Computed values

Ca2CdAs2 (#36), conduction-band electrons / HSE06+SOC / thermopower at 900 K for a doping level of 1e+18 cm⁻³: -546 μV K⁻¹ / thermopower at 900 K for a doping level of 1e+19 cm⁻³: -356 μV K⁻¹ / thermopower at 900 K for a doping level of 1e+20 cm⁻³: -205 μV K⁻¹ / thermopower at 900 K for a doping level of 1e+21 cm⁻³: -95 μV K⁻¹
Ba2SrAg3 (P4/mmm) / r2SCAN / reflectance at 450 nm: 50 % / reflectance at 550 nm: 38 % / reflectance at 633 nm: 30 % / reflectance at 650 nm: 29 %
γ-InSe (R3m), In vacancy, site 3a at 0 0 0, in the growth that favours it most / r2SCAN+rVV10 with HSE06 band edges (remark: further charges may be stable) / E_f(q = 0, E_F = E_VBM): 2.21 eV / E_f(q = -1, E_F = E_VBM): 2.25 eV / E_f(q = -2, E_F = E_VBM): 3.81 eV / E_f(q = -3, E_F = E_VBM): 5.16 eV
TcFe4 (#69), (011)-oriented surface / r2SCAN / vacuum work function: 4.31 eV